DFT results

formula  symmetry  case  method  remark  result  experiment
CsSCN  Pnma  (100)-oriented surface, top layer S, then CsC, from the bulk band edges  DFT-HSE06  -  surface ionization energy 6.28 eV  -
CdS  R3m  (10-14)-oriented surface, top layer S, then Cd, from the bulk band edges  r2SCAN+rVV10  -  surface ionization energy 5.98 eV  CdS (phase not stated): surface ionisation energy 7.26 eV (photothreshold)
MgMnSi2O6  C2/c  (010) surface, ending in MgO2 over MnO2, from the bulk band edges  r2SCAN+U  -  surface ionization energy 6.37 eV  -
Sr<sub>3</sub>Cu<sub>2</sub>O<sub>5</sub>  Immm  (110)-oriented surface, top layer 2 O, then Sr<sub>3</sub>Cu<sub>2</sub>O<sub>3</sub>, from the bulk band edges  DFT-HSE06  -  surface ionization energy 5.97 eV  -
Rb<sub>2</sub>BeSnTe<sub>4</sub>  Fddd  (001)-oriented surface  r2SCAN+rVV10  -  surface ionization energy 4.59 eV  -
BaH<sub>2</sub>TeO<sub>2</sub>F<sub>4</sub>  Pmn2<sub>1</sub>  (100)-oriented surface, 4.1-Å-thick slab  r2SCAN+D3(BJ)-ATM  -  surface ionization energy 7.05 eV  -
defect chalcopyrite ZnGa<sub>2</sub>Te<sub>4</sub>  I-4  (100)-oriented surface, top layer 2 Te, then ZnGa<sub>2</sub>, from the bulk band edges  DFT-HSE06  -  surface ionization energy 6.00 eV  -
FeAsTe  P21/c  (010) surface, 9.1 Å film  DFT-HSE06  -  surface ionization energy 5.67 eV  -
Al2TeO6  Pbcn  (010) surface  DFT-r2SCAN  -  surface ionization energy 7.56 eV  -
GaCr<sub>3</sub>HfSe<sub>8</sub>  R3m  (01-12)-oriented surface, top layer 2 Se, then CrSe<sub>2</sub>, from the bulk band edges  DFT-HSE06  -  surface ionization energy 5.93 eV  -
Ba2CaPd3O6  Fmmm  (111) surface, ending in O over CaPdO, from the bulk band edges  DFT-r2SCAN  -  surface ionization energy 4.58 eV  -
Mg<sub>4</sub>Se<sub>3</sub>S  Pmn2<sub>1</sub>  (100)-oriented surface, top layer Mg<sub>2</sub>SeS, then Mg<sub>2</sub>Se<sub>2</sub>, from the bulk band edges  r2SCAN+rVV10  -  surface ionization energy 6.52 eV  -
Sr2SiS4  P21/m  (10-1) surface, ending in Sr over S, from the bulk band edges  DFT-r2SCAN  -  surface ionization energy 4.67 eV  -
SnSiF<sub>6</sub>  Fm-3m  (111)-oriented surface, top layer a half-occupied layer of Sn, then 3 F, from the bulk band edges  DFT-HSE06  -  surface ionization energy 8.02 eV  -
Ba<sub>3</sub>Al<sub>10</sub>GeO<sub>20</sub>  C2/m  (010)-oriented surface, top layer 2 O, then 2 Al, from the bulk band edges  DFT-r2SCAN  -  surface ionization energy 7.37 eV  -
monoclinic double perovskite Sr<sub>2</sub>YNbO<sub>6</sub>  -  (10-1)-oriented surface, top layer O, then O and O, from the bulk band edges  DFT-HSE06  -  surface ionization energy 6.85 eV  -
C<sub>34</sub>H<sub>18</sub>O<sub>20</sub>Sr<sub>5</sub>  P-1  (001)-oriented surface, top layer 2 H, then a half-occupied layer of H, 2 C and 2 C, from the bulk band edges  DFT-HSE06  -  surface ionization energy 6.25 eV  -
Bi4Sb2SeTe8  -  sheet  DFT-r2SCAN  -  ionization potential 5.37 eV  -
HfSnPtSe<sub>6</sub>  Cm  free-standing 2D crystal, 2-layer stack  HSEsol  doubtful  surface ionization energy 6.17 eV  -
InGaS<sub>2</sub>  P2<sub>1</sub>/m  (010)-oriented surface, 5.5-Å-thick slab  HISS  -  surface ionization energy 5.67 eV  -
Ba<sub>2</sub>Ta<sub>2</sub>O<sub>7</sub>  C2/m  (110)-oriented surface, 12.4-Å-thick slab  MGGAC  -  surface ionization energy 6.50 eV  -
PbZnSeTe  P3m1  free-standing 2D crystal, 1 ML  SOGGA  doubtful  surface ionization energy 5.58 eV  -
CuMnCrO4  Imma  (001) surface, ending in Mn2O4 over Cu, from the bulk band edges  DFT-r2SCAN  -  surface ionization energy 5.57 eV  -
PtS<sub>2</sub>  -  free-standing 2D crystal  DFT-PBEsol  -  ionization potential 6.33 eV  -